First-principles data

GGA-PBEsol predicts that TiCoNiAl [P4mm] (remark: doubtful) has a cell volume of 49.07 Å³ and a number of atoms in the cell of 4.

r2SCAN+rVV10 gives Ba3Mg2Cu2Sb4 [P-3m1] a cell volume of 331.5 Å³ and a number of formula units Z of 1.

r²SCAN gives EuPt2H6 [P4/mmm] a cell volume (9 atoms) of 95.13 Å³ and a volume per atom of 10.57 Å³.

r²SCAN predicts that MgHg2Zn2Te5 [R3m] has a cell volume (hexagonal axes) of 968.9 Å³ and a number of formula units Z of 3.

r2SCAN+rVV10 predicts that full-Heusler Ru2TiGe has a cell volume (Z = 4) of 218.6 Å³.

r2SCAN+rVV10 predicts that SrRhPdBi2 [P21/m] has a cell volume (Z = 2) of 245.7 Å³.

r²SCAN gives spinel Sn3N4 a cell volume (56 atoms) of 738.1 Å³.

GGA-PBEsol gives Cu2CdSiSe3Te [Cm] a cell volume of 370.9 Å³, a number of formula units Z of 2 and a volume per atom of 23.18 Å³.

HSE gives Ca3In2O6 [Pbam] a cell volume (Z = 4) of 586.5 Å³ and a volume per atom of 13.33 Å³.

r²SCAN predicts that MgCu2SiTeS3 [Pmn21] has a cell volume (Z = 2) of 328.4 Å³.

r2SCAN+rVV10 gives C6H18Cl4MnN2 [P21/c] a cell volume of 680.1 Å³ and a number of formula units Z of 2.

GGA-PBE predicts that T-phase AgNbO3 has a cell volume of 124.3 Å³ and a number of atoms in the cell of 10.

r2SCAN+rVV10 gives Ba8Rh2Pt [C2/m] a cell volume (22 atoms) of 1019 Å³ and a volume per atom of 46.34 Å³.

GGA-PBEsol predicts that VHfCN [I41md] has a cell volume of 165.6 Å³ and a number of atoms in the cell of 16.

r2SCAN+D4 predicts that IrTeCl [Pmmn] has a cell volume of 141.8 Å³ and a number of atoms in the cell of 6.

r2SCAN+rVV10 predicts that KVCl6 [R-3] has a cell volume (hexagonal axes) of 578.6 Å³ and a number of atoms in the cell of 24.